DFT results

spinel cadmium chromium sulfide (Fd-3m)
functional: DFT-PBE
volume of the conventional unit cell: 1096 Å³
number of atoms in the cell: 56